Simulation summary

Au₅Sn (C2, No. 5) was studied in HSE06, where its calculated band gap equals 0.00 eV. As measured, Au5Sn (R32) has a band gap of 0 eV (a metal, no gap).
Li₄Ca₃Si₂N₆ (C2/m, No. 12) was studied in DD-r2SCANH, where its calculated band gap equals 4.31 eV.